compound; space group; functional; volume of the unit cell [Å³]; number of atoms in the cell; volume per atom [Å³]
Ba2Cu2VO5; Cmmm; PBE+U; 317.0; 20; 15.85